First-principles data

With r2SCAN meta-GGA, we obtain for TaRu2P (Cmcm) a hull distance of 54 meV per atom, an atomisation energy per atom of 6.60 eV per atom, a DOS at EF of 0.36 per eV per atom, a γ_bare of 3.44 mJ/(mol K²), a crystal density of 12.21 g/cc and a formation energy with SOC of -0.611 eV per atom.
With r2SCAN, quasi-harmonic to first order, at constant pressure, with the electrons' part, if any, we obtain for CoNiSi4 (R-3m) a Cp(300 K) from r2SCAN of 127.8 J/(mol K).
With r2SCAN meta-GGA, we obtain for LaRu2B6 (Immm) a hull distance of 108 meV per atom, an atomisation energy per atom of 6.42 eV per atom, a DOS at EF of 0.33 per eV per atom, a γ_bare of 7.02 mJ/(mol K²) and a crystal density of 7.26 g/cc.
Calculations on Mn2Pd8Bi (C2/m) with r2SCAN meta-GGA yield a hull distance of 17 meV per atom, an atomisation energy per atom of 4.11 eV per atom, a DOS at EF of 0.34 per eV per atom, a γ_bare of 8.7 mJ/(mol K²), a crystal density of 11.22 g/cc and a formation energy with SOC of -0.309 eV per atom.
With r2SCAN meta-GGA, we obtain for Th5Pa3N8 (R-3m) a hull distance of 3 meV per atom, an atomisation energy per atom of 7.20 eV per atom, a DOS at EF of 0.48 per eV per atom, a γ_bare of 18.1 mJ/(mol K²), a crystal density of 12.44 g/cc and a formation energy with SOC of -1.756 eV per atom.
Calculations on LiBaTl4 (Cmcm) with r2SCAN meta-GGA yield a hull distance of 20 meV per atom, an atomisation energy per atom of 2.32 eV per atom, a DOS at EF of 0.45 per eV per atom, a γ_bare of 6.30 mJ/(mol K²), a crystal density of 9.22 g/cc and a formation energy with SOC of -0.370 eV per atom.
With PBEsol+DMFT, we obtain for AuPd2Sn (P3m1) an electronic specific heat coefficient of 3.284 mJ/(mol K²).
With r2SCAN meta-GGA, we obtain for TiPd5In4 (P4/mmm) a hull distance of 14 meV per atom, an atomisation energy per atom of 4.06 eV per atom, a DOS at EF of 0.41 per eV per atom, a γ_bare of 9.6 mJ/(mol K²) and a crystal density of 10.08 g/cc.
Calculations on Cu2AgAu9 (P4/mmm) with r2SCAN meta-GGA yield a hull distance of 14 meV per atom, an atomisation energy per atom of 3.49 eV per atom, a DOS at EF of 0.28 per eV per atom, a γ_bare of 7.8 mJ/(mol K²), a crystal density of 16.78 g/cc and a formation energy with SOC of -0.038 eV per atom.
With r2SCAN meta-GGA, we obtain for Nb3GeC (Cmcm) a hull distance of 0.0 meV per atom, an atomisation energy per atom of 6.79 eV per atom, a DOS at EF of 0.45 per eV per atom, a γ_bare of 5.30 mJ/(mol K²) and a crystal density of 8.17 g/cc.
Calculations on SrTiIr (100) (P4/nmm) (film thickness 6.4 Å) with PBEsol+DMFT yield an electronic specific heat coefficient of 8.403 mJ/(mol K²).
With r2SCAN meta-GGA, we obtain for ZnGa3Al (P-1) a hull distance of 102 meV per atom, an atomisation energy per atom of 2.61 eV per atom, a DOS at EF of 0.31 per eV per atom, a γ_bare of 3.65 mJ/(mol K²) and a crystal density of 5.83 g/cc.
Calculations on BaPd2Si2 (Cmcm) with r2SCAN meta-GGA yield a hull distance of 22 meV per atom, an atomisation energy per atom of 4.66 eV per atom, a DOS at EF of 0.27 per eV per atom, a γ_bare of 3.15 mJ/(mol K²) and a crystal density of 5.97 g/cc.
With r2SCAN meta-GGA, we obtain for Ta2FeIr9 (P4/mmm) a hull distance of 14 meV per atom, an atomisation energy per atom of 7.58 eV per atom, a DOS at EF of 0.53 per eV per atom, a γ_bare of 14.9 mJ/(mol K²), a crystal density of 20.48 g/cc and a formation energy with SOC of -0.520 eV per atom.
With r2SCAN meta-GGA, we obtain for SrHfTeO6 (P-31c) a Cv(50 K) of 33.3 J/(mol K), a Cv(100 K) of 73.8 J/(mol K), a Cv(200 K) of 133.2 J/(mol K), a Cv(298 K) of 169.2 J/(mol K), a Cv(600 K) of 207.0 J/(mol K) and a Cv(1000 K) of 217.8 J/(mol K).
With r2SCAN+rVV10, we obtain for HgCd4S5 (R3m) a Cv(50 K) of 93 J/(mol K), a Cv(100 K) of 154 J/(mol K), a Cv(200 K) of 214 J/(mol K), a Cv(298 K) of 232 J/(mol K), a Cv(600 K) of 245 J/(mol K) and a Cv(1000 K) of 248 J/(mol K).